Computed values

Fe3PbGe2 in P-6m2
functional: r2SCAN+rVV10
remark: another spin order may be lower
total magnetic moment: 7.35 μB per formula unit

HfZr9In2 in P4/mmm
functional: r²SCAN
net moment: 0.00 μB per formula unit

InFeB2O6 in R-3
functional: r2SCAN+SOC
remark: not the ground state
net magnetic moment per formula unit: 5.00 μB

Sc4TcTl3 in P4/mmm
functional: r²SCAN
total magnetic moment: 0.00 μB per formula unit

CaLa2Fe3C6 in Amm2
functional: r²SCAN
net magnetic moment: 0.00 μB/formula unit

TaNbCo6 in Pmm2
functional: OFR2
remark: other calculations of this phase find no net moment
total spin moment per formula unit: 5.62 μB

HfTe2O6 in C2/m
functional: r²SCAN
total magnetic moment: 0.00 μB/formula unit

RbFeAl2F9 in Cmmm
functional: GGA-PBE
total spin moment: 0.00 μB per formula unit

Co2Pd3Ni in P1
functional: HSE
remark: another spin order may be lower
magnetic moment per formula unit: 6.12 μB

Ni2Au in P-3m1
functional: AM05
remark: another spin order may be lower
total magnetic moment: 1.25 μB/formula unit

Ca2PdIn8 in P4/mmm
functional: r²SCAN
net moment: 0.00 μB per formula unit

MnFeCl4 in P-42_1m
functional: r2SCAN+U
magnetic moment: 0.00 μB/formula unit

PbZn31Te32 in P-43m
functional: r2SCAN+rVV10
magnetic moment: 0.00 μB per formula unit

Pd5Ni in R32
functional: r2SCAN+rVV10
total magnetic moment: 2.68 μB per formula unit

Co5Ni4Ir in P1
functional: r²SCAN
magnetic moment per formula unit: 12.98 μB

vacancy-ordered double perovskite thallium zirconium chloride
functional: r2SCAN+rVV10
net moment: 0.00 μB/formula unit